Calculated properties

We ran r2SCAN+rVV10 on YAuGeTe3 [Cmcm] and found that its Y 4d partial density of states at the Fermi level per eV per Y atom is 0.049, its Au 5d partial density of states at the Fermi level per eV per Au atom is 0.071, its Ge 4s partial density of states at the Fermi level per eV per Ge atom is 0.006, its Ge 4p partial density of states at the Fermi level per eV per Ge atom is 0.14, its Te 5s partial density of states at the Fermi level per eV per Te atom is 0.001 and its Te 5p partial density of states at the Fermi level per eV per Te atom is 0.14.
When Y2Sc5Ir3 [Cmc21] is calculated with DFT-r2SCAN, the Y 4d partial density of states at the Fermi level per eV per Y atom is 1.14, the Sc 3d partial density of states at the Fermi level per eV per Sc atom is 0.98 and the Ir 5d partial density of states at the Fermi level per eV per Ir atom is 0.22.
We ran r2SCAN+rVV10 on VTeSe4 [C2/m] and found that its V 3d partial density of states at the Fermi level per eV per V atom is 0.46, its Te 5s partial density of states at the Fermi level per eV per Te atom is 0.050, its Te 5p partial density of states at the Fermi level per eV per Te atom is 0.014 and its Se 4p partial density of states at the Fermi level per eV per Se atom is 0.13.
We ran DFT-r2SCAN on Cu4Zn3Al [I4/mmm] and found that its Cu 3d partial density of states at the Fermi level per eV per Cu atom is 0.060, its Zn 3d partial density of states at the Fermi level per eV per Zn atom is 0.007 and its Al 3p partial density of states at the Fermi level per eV per Al atom is 0.33.
When Mn3CoSi [P213] is calculated with DFT-r2SCAN, the Mn 3d partial density of states at the Fermi level per eV per Mn atom is 0.48, the Co 3d partial density of states at the Fermi level per eV per Co atom is 0.52 and the Si 3p partial density of states at the Fermi level per eV per Si atom is 0.16.
We ran DFT-r2SCAN on Cd2OSe [Cmc21] and found that its Cd 4d partial density of states at the Fermi level per eV per Cd atom is 0.001, its O 2p partial density of states at the Fermi level per eV per O atom is 0.001 and its Se 4p partial density of states at the Fermi level per eV per Se atom is 0.026.
When Zr2AlSi [P21/m] is calculated with DFT-r2SCAN, the Zr 4d partial density of states at the Fermi level per eV per Zr atom is 0.77, the Al 3p partial density of states at the Fermi level per eV per Al atom is 0.12 and the Si 3p partial density of states at the Fermi level per eV per Si atom is 0.061.
When Ba2YCu4O8 [Cmmm] is calculated with DFT-r2SCAN, the Ba 5d partial density of states at the Fermi level per eV per Ba atom is 0.012, the Y 4d partial density of states at the Fermi level per eV per Y atom is 0.005, the Cu 3d partial density of states at the Fermi level per eV per Cu atom is 0.25 and the O 2p partial density of states at the Fermi level per eV per O atom is 0.13.
We ran DFT-r2SCAN on MgAg2In2 [Pmmn] and found that its Ag 4d partial density of states at the Fermi level per eV per Ag atom is 0.039, its In 5s partial density of states at the Fermi level per eV per In atom is 0.075 and its In 5p partial density of states at the Fermi level per eV per In atom is 0.41.
We ran DFT-r2SCAN on Zr2PdIn [P4/mmm] and found that its Zr 4d partial density of states at the Fermi level per eV per Zr atom is 1.05, its Pd 4d partial density of states at the Fermi level per eV per Pd atom is 0.29, its In 5s partial density of states at the Fermi level per eV per In atom is 0.015 and its In 5p partial density of states at the Fermi level per eV per In atom is 0.14.
We ran DFT-r2SCAN on LaRh4Cu [P-6m2] and found that its La 5d partial density of states at the Fermi level per eV per La atom is 0.24, its La 4f partial density of states at the Fermi level per eV per La atom is 0.057, its Rh 4d partial density of states at the Fermi level per eV per Rh atom is 1.04 and its Cu 3d partial density of states at the Fermi level per eV per Cu atom is 0.17.
We ran DFT-r2SCAN on La3Rh4Sn4 [I-43m] and found that its La 5d partial density of states at the Fermi level per eV per La atom is 0.48, its La 4f partial density of states at the Fermi level per eV per La atom is 0.041, its Rh 4d partial density of states at the Fermi level per eV per Rh atom is 0.57, its Sn 5s partial density of states at the Fermi level per eV per Sn atom is 0.013 and its Sn 5p partial density of states at the Fermi level per eV per Sn atom is 0.20.
When Chevrel LiMo6S8 is calculated with DFT-r2SCAN, the Mo 4d partial density of states at the Fermi level per eV per Mo atom is 0.92 and the S 3p partial density of states at the Fermi level per eV per S atom is 0.24.
When Ca6PdSb2 [P-62m] is calculated with r2SCAN+rVV10, the Ca 3d partial density of states at the Fermi level per eV per Ca atom is 0.34, the Pd 4d partial density of states at the Fermi level per eV per Pd atom is 0.048, the Sb 5s partial density of states at the Fermi level per eV per Sb atom is 0.008 and the Sb 5p partial density of states at the Fermi level per eV per Sb atom is 0.16.
We ran DFT-r2SCAN on ZrIrGa [Pnma] and found that its Zr 4d partial density of states at the Fermi level per eV per Zr atom is 0.66, its Ir 5d partial density of states at the Fermi level per eV per Ir atom is 0.32, its Ga 4s partial density of states at the Fermi level per eV per Ga atom is 0.028 and its Ga 4p partial density of states at the Fermi level per eV per Ga atom is 0.33.
When La4Sb2N2S [C2/m] is calculated with r2SCAN+rVV10, the La 5d partial density of states at the Fermi level per eV per La atom is 0.068, the La 4f partial density of states at the Fermi level per eV per La atom is 0.017, the Sb 5s partial density of states at the Fermi level per eV per Sb atom is 0.007, the Sb 5p partial density of states at the Fermi level per eV per Sb atom is 0.23, the N 2p partial density of states at the Fermi level per eV per N atom is 0.028 and the S 3p partial density of states at the Fermi level per eV per S atom is 0.004.
When SrZn5 [P6/mmm] is calculated with DFT-r2SCAN, the Sr 4d partial density of states at the Fermi level per eV per Sr atom is 0.70 and the Zn 3d partial density of states at the Fermi level per eV per Zn atom is 0.007.
We ran DFT-r2SCAN on Sc6CP3 [P21/c] and found that its Sc 3d partial density of states at the Fermi level per eV per Sc atom is 0.87, its C 2p partial density of states at the Fermi level per eV per C atom is 0.10 and its P 3p partial density of states at the Fermi level per eV per P atom is 0.084.
When AuZnGa2 [P21/m] is calculated with DFT-r2SCAN, the Au 5d partial density of states at the Fermi level per eV per Au atom is 0.062, the Zn 3d partial density of states at the Fermi level per eV per Zn atom is 0.007, the Ga 4s partial density of states at the Fermi level per eV per Ga atom is 0.059 and the Ga 4p partial density of states at the Fermi level per eV per Ga atom is 0.28.
We ran DFT-r2SCAN on Ti4Ni3Zn [R-3m] and found that its Ti 3d partial density of states at the Fermi level per eV per Ti atom is 1.12, its Ni 3d partial density of states at the Fermi level per eV per Ni atom is 0.53 and its Zn 3d partial density of states at the Fermi level per eV per Zn atom is 0.022.
When Rb2U2SnSe6 [C2/m] is calculated with r2SCAN+rVV10, the U 6d partial density of states at the Fermi level per eV per U atom is 0.059, the U 5f partial density of states at the Fermi level per eV per U atom is 0.92, the Sn 5s partial density of states at the Fermi level per eV per Sn atom is 0.008, the Sn 5p partial density of states at the Fermi level per eV per Sn atom is 0.003 and the Se 4p partial density of states at the Fermi level per eV per Se atom is 0.043.
We ran DFT-r2SCAN on Zr2TiGa2 [P4/mbm] and found that its Zr 4d partial density of states at the Fermi level per eV per Zr atom is 0.79, its Ti 3d partial density of states at the Fermi level per eV per Ti atom is 1.02, its Ga 4s partial density of states at the Fermi level per eV per Ga atom is 0.004 and its Ga 4p partial density of states at the Fermi level per eV per Ga atom is 0.19.
We ran DFT-r2SCAN on La3Ir2Ge4 [C2/m] and found that its La 5d partial density of states at the Fermi level per eV per La atom is 0.59, its La 4f partial density of states at the Fermi level per eV per La atom is 0.074, its Ir 5d partial density of states at the Fermi level per eV per Ir atom is 0.31, its Ge 4s partial density of states at the Fermi level per eV per Ge atom is 0.022 and its Ge 4p partial density of states at the Fermi level per eV per Ge atom is 0.18.
When CaLaRhPd [Amm2] is calculated with DFT-r2SCAN, the Ca 3d partial density of states at the Fermi level per eV per Ca atom is 0.10, the La 5d partial density of states at the Fermi level per eV per La atom is 0.19, the La 4f partial density of states at the Fermi level per eV per La atom is 0.022, the Rh 4d partial density of states at the Fermi level per eV per Rh atom is 0.10 and the Pd 4d partial density of states at the Fermi level per eV per Pd atom is 0.048.
We ran DFT-r2SCAN on Ag3In [Pmm2] and found that its Ag 4d partial density of states at the Fermi level per eV per Ag atom is 0.041, its In 5s partial density of states at the Fermi level per eV per In atom is 0.089 and its In 5p partial density of states at the Fermi level per eV per In atom is 0.39.
When Ru2CrAl [P4/mmm] is calculated with DFT-r2SCAN, the Ru 4d partial density of states at the Fermi level per eV per Ru atom is 0.89, the Cr 3d partial density of states at the Fermi level per eV per Cr atom is 1.56 and the Al 3p partial density of states at the Fermi level per eV per Al atom is 0.20.
We ran DFT-r2SCAN on TaVMo2 [Pmma] and found that its Ta 5d partial density of states at the Fermi level per eV per Ta atom is 0.37, its V 3d partial density of states at the Fermi level per eV per V atom is 0.67 and its Mo 4d partial density of states at the Fermi level per eV per Mo atom is 0.57.
We ran DFT-r2SCAN on ScHfNi2Al4 [Amm2] and found that its Sc 3d partial density of states at the Fermi level per eV per Sc atom is 0.36, its Hf 5d partial density of states at the Fermi level per eV per Hf atom is 0.54, its Ni 3d partial density of states at the Fermi level per eV per Ni atom is 0.18 and its Al 3p partial density of states at the Fermi level per eV per Al atom is 0.12.
We ran DFT-r2SCAN on Y5AgAu2 [I4/mcm] and found that its Y 4d partial density of states at the Fermi level per eV per Y atom is 1.11, its Ag 4d partial density of states at the Fermi level per eV per Ag atom is 0.051 and its Au 5d partial density of states at the Fermi level per eV per Au atom is 0.076.
We ran DFT-r2SCAN on YInAl2 [P4/mmm] and found that its Y 4d partial density of states at the Fermi level per eV per Y atom is 0.47, its In 5s partial density of states at the Fermi level per eV per In atom is 0.057, its In 5p partial density of states at the Fermi level per eV per In atom is 0.19 and its Al 3p partial density of states at the Fermi level per eV per Al atom is 0.21.
When Mn5Si3-type Zr5Si3 [P63/mcm] is calculated with DFT-r2SCAN, the Zr 4d partial density of states at the Fermi level per eV per Zr atom is 0.51 and the Si 3p partial density of states at the Fermi level per eV per Si atom is 0.067.
We ran DFT-r2SCAN on Mg2VPt9 [P4/mmm] and found that its V 3d partial density of states at the Fermi level per eV per V atom is 1.49 and its Pt 5d partial density of states at the Fermi level per eV per Pt atom is 0.83.